DFT results

Formula & Space group & Theory & Result \\
\hline
Zr$_2$Ni$_3$As$_3$ & Pnma, no. 62 & r²SCAN & volume of the unit cell (32 atoms) 491.5 Å³ \\
LiMn2Al8 & Cm & r²SCAN & unit cell volume 326.3 Å³; number of atoms in the cell 22 \\
ZrAg$_2$In & P2/m, no. 10 & PET-OMat-S (machine-learned potential) & unit cell volume 82.28 Å³; number of formula units Z 1 \\
Sr$_2$CoGaN & P4/mmm, no. 123 & r²SCAN & volume of the conventional unit cell (Z = 1) 108.6 Å³ \\
Al5PAs3Sb & Imm2 & PET-OMAD-S (machine-learned potential) & conventional cell volume 469.9 Å³; number of atoms in the cell 20 \\
YInF$_4$ & C2/c, no. 15 & r²SCAN & unit cell volume (24 atoms) 442.2 Å³; volume per atom 18.43 Å³ \\
germanium & C2/m, no. 12 & PET-OMAD-S (machine-learned potential) & unit cell volume 381.4 Å³; number of atoms in the cell 16 \\
Ir$_6$InSn$_2$B$_3$ & P$\bar{6}$2m, no. 189 & r²SCAN & unit cell volume (24 atoms) 359.0 Å³ \\
ReSSe & R3m, no. 160 & rVV10 & unit cell volume (hexagonal axes, Z = 3) 175.6 Å³ \\
MgZn3O2S2 & C2 & HISS & unit cell volume 246.6 Å³; number of formula units Z 2 \\
LiCd$_2$InTe$_4$ & I$\bar{4}$2m, no. 121 & GGA-PBEsol & cell volume V 531.9 Å³; number of formula units Z 2 \\
Hg2ZnCdTe4 & I-42m & GGA-PBE & unit cell volume (16 atoms) 552.2 Å³; volume per atom 34.51 Å³ \\
Cd$_2$SSe & C2/m, no. 12 & GGA-PBEsol & unit cell volume (16 atoms) 335.3 Å³ \\
famatinite (Cu$_3$SbS$_4$) & - & r2SCAN+rVV10 & unit cell volume (16 atoms) 305.8 Å³ \\
Ge$_2$SbAuO$_5$ & P3m1, no. 156 & rev-vdW-DF2 & cell volume V 139.2 Å³; number of atoms in the cell 9; volume per atom 15.46 Å³ \\
Ba$_5$Ga$_3$Al$_2$Sn & P$\bar{6}$m2, no. 187 & r²SCAN & cell volume 359.1 Å³; number of formula units Z 1 \\
NbRuAs & F-43m & PET-MAD-S 1.6 (machine-learned potential) & conventional cell volume (Z = 4) 211.2 Å³; volume per atom 17.60 Å³ \\
LaCoC2 & P41 & PET-OMat-S (machine-learned potential) & cell volume V (Z = 4) 217.7 Å³ \\
CaAs$_2$S$_2$F$_4$ & I4/mmm, no. 139 & r²SCAN & conventional cell volume (Z = 2) 252.7 Å³ \\
α-nickel monosulfide & P6$_3$/mmc, no. 194 & r²SCAN & volume of the unit cell 52.67 Å³; number of formula units Z 2 \\
Cd$_2$Zn$_3$O$_5$ & R3m, no. 160 & OFR2 & unit cell volume (hexagonal axes) 403.6 Å³; number of atoms in the cell 30 \\
VMoN$_2$ & Amm2, no. 38 & PET-OMat-S (machine-learned potential) & conventional cell volume (Z = 4) 150.5 Å³ \\
Cd$_4$SSe$_2$Te & C2/m, no. 12 & PET-OMAD-S (machine-learned potential) & unit-cell volume 366.4 Å³; number of formula units Z 2 \\
MgInI$_3$ & Cmcm, no. 63 & r2SCAN+rVV10 & unit cell volume 699.6 Å³; number of formula units Z 4 \\